Calculated properties

Within HSE, Ra(OH)Br·2H2O in P4/nmm is found to have a theoretical band gap of 6.18 eV.
Within r2SCAN + spin-orbit coupling, Hg2ZnO3 in Cmc21 (remark: The undoped crystal's own electrons and holes change the coefficient by 10 μV/K or more up to 10²⁰ per cm³ at 300 K, up to 10²⁰ at 600 K and up to 10²¹ at 900 K, and the second set's often at heavier doping and lower temperature too. Those values, of which some even have their sign reversed, hang on the gap, and on giving electrons and holes the same relaxation time. r2SCAN usually makes a gap too narrow. HSE06 gives these bands a gap of 0.08 eV) is found to have an undoped thermopower at 300 K with ∇T along c of -22 μV/K, an undoped thermopower at 600 K with ∇T along c of -86 μV/K and an undoped thermopower at 900 K with ∇T along c of -96 μV/K.
Within r²SCAN, Sc5GeS4 in I4/m is found to have a resistivity–mean free path product along the worst axis of 15.4 ×10⁻¹⁶ Ω m².
Holes in ordered BaTe0.5Se2.5 in Cm was studied in HSE06 + spin-orbit coupling, where its (S²σ/τ)_max at T = 300 K equals 16 ×10¹⁰ W/(m K² s), its (S²σ/τ)_max at T = 600 K equals 41 ×10¹⁰ W/(m K² s) and its (S²σ/τ)_max at T = 900 K equals 61 ×10¹⁰ W/(m K² s).
FeCs2F5 in P4/mmm was studied in HSE, where its theoretical band gap equals 4.90 eV.
ZnThAsN in P63mc was studied in r²SCAN, where its modulus of rigidity equals 53 GPa and its modulus of elasticity in tension equals 137 GPa.
glassy Zr0.79Nb0.21 was studied in r²SCAN (remark: a learned potential made the glass; some cells are partly ordered), where its harmonic vibrational heat capacity per unit mass at 500 K equals 0.269 kJ/(kg K) and its harmonic vibrational heat capacity per unit mass at 600 K equals 0.270 kJ/(kg K).
KLiGeF6 in P312 was studied in r2SCAN+D3(BJ)-ATM, where its lowest ω_opt(Γ) (< 0 if imaginary) equals 92.64 cm^-1, its relative permittivity εr (electronic contribution, averaged over directions) equals 1.864, its n∞ (orientational average) equals 1.365 and its signed birefringence (nε − nω) equals -0.012.
Within r²SCAN, CrBaS3 in Pnma is found to have a resistivity–mean free path product along the worst axis of 275 ×10⁻¹⁶ Ω m².
SrGa2P4O14(112) surface in P-1 (terminated by a half-occupied layer of O over O, from the bulk band edges) was studied in HSE, where its conduction band minimum below the vacuum level equals 2.42 eV.
Within r2SCAN+rVV10, Ag6Te2Se in C2/c is found to have a density of electronic states at εF of 0.016 per eV per atom.
LuNiZn4 in P-6m2 was studied in r²SCAN, where its CIELAB lightness L* equals 77, its a* (CIELAB colour) equals 0.00, its CIELAB b* (+ yellow, − blue) equals 1 and its C* equals 1.